Computed values

MgCdZn2Te4 [I-42m], Mg vacancy / r2SCAN+rVV10 with HSE06 band edges (remark: further charges may be stable) / emission width at 300 K (electron capture at charge -1): 0.29 eV
LaGaOS2 [Pbcm], S vacancy, site 4d at 0.34 0.51 0.25 / r2SCAN with HSE06 band edges (remark: further charges may be stable) / emission width at 300 K (electron capture at charge +1): 0.52 eV
monoclinic Al2P4Sr3 [C2/c], Al self-interstitial / r2SCAN with HSE06 band edges / emission width at 300 K (hole capture at charge +2): 0.33 eV
tetragonal Cu6NbTe8V [P-42m], H interstitial / r2SCAN+rVV10 with HSE06 band edges / emission width at 300 K (hole capture at charge -1): 0.22 eV
trigonal BaGeO6Te [P312], O-site vacancy / r2SCAN with HSE06 band edges (remark: further charges may be stable) / emission width at 300 K (electron capture at charge +1): 0.74 eV
Mg4P6N12S [I-43m], interstitial S / r2SCAN with HSE06 band edges / emission width at 300 K (hole capture at charge -1): 0.73 eV
BeCN2 [I-4m2], Cu on Be's site / r2SCAN with HSE06 band edges / emission width at 300 K (electron capture at charge 0): 0.51 eV
MgSe2O5 [Pbcn], interstitial H / r2SCAN with HSE06 band edges / emission width at 300 K (hole capture at charge 0): 0.74 eV
kyawthuite (BiO4Sb), Pb-on-Bi substitution / r2SCAN with HSE06 band edges / emission width at 300 K (electron capture at charge 0): 0.50 eV
orthorhombic N4Zr3, N self-interstitial / r2SCAN with HSE06 band edges (remark: further charges may be stable) / emission width at 300 K (electron capture at charge 0): 0.48 eV
monoclinic Ge4Lu6O17 [P2/c], Ge antisite on the Lu site, site 4g at 0.33 0.41 0.69 / r2SCAN with HSE06 band edges (remark: further charges may be stable) / emission width at 300 K (hole capture at charge -1): 0.70 eV
cubic Ba2O6TaY [Fm-3m], Ti-on-Ta substitution / r2SCAN with HSE06 band edges (remark: The perfect crystal gains by a distortion that a defect or a carrier set off in another calculation, so it is probably unstable at 0 K, and these numbers are for the undistorted form) / emission width at 300 K (electron capture at charge 0): 0.70 eV
gamma-O7Si2Y2, Cr-on-Y substitution / r2SCAN with HSE06 band edges / emission width at 300 K (hole capture at charge -1): 0.84 eV
zinc blende GeSi, Na-on-Ge substitution / r2SCAN with HSE06 band edges (remark: further charges may be stable) / emission width at 300 K (hole capture at charge -2): 0.23 eV
Tm2Ti2O7 [Fd-3m], interstitial Ti / r2SCAN with HSE06 band edges / emission width at 300 K (hole capture at charge +3): 0.65 eV
monoclinic As2Se3 [P21/c], interstitial Ru / HSE06 / emission width at 300 K (electron capture at charge +2): 0.24 eV